{"formula": "Sr2RhO4", "sg": "I4/mmm", "xc": "r2SCAN", "interband ε2 (3 eV)": 2.6, "interband ε2 (5 eV)": 4.8}
{"formula": "Hf2WGa3", "sg": "R-3m", "case": "on the lattice of Hf2WAl3", "xc": "HSE06", "remark": "without LO-TO splitting", "highest zone-center phonon frequency [cm-1]": 313}
{"formula": "α-MoGe2", "xc": "r2SCAN", "density [g/cm³]": 8.50, "energy above competing phases [meV/atom]": -75, "cohesive energy [eV/atom]": 4.61, "states at Fermi level [per eV per atom]": 0.10, "experimental value": "MoGe2 (β, MoSi2 type, I4/mmm): density 8.91 g/cm³ (calculated from X-ray cell)"}
{"formula": "SrBi2F8", "sg": "C2/m, #12", "case": "electrons as charge carriers", "xc": "r2SCAN + SOC", "highest power factor over relaxation time (300 K) [×10¹⁰ W/(m K² s)]": 12, "highest power factor over relaxation time (600 K) [×10¹⁰ W/(m K² s)]": 18, "highest power factor over relaxation time (900 K) [×10¹⁰ W/(m K² s)]": 20}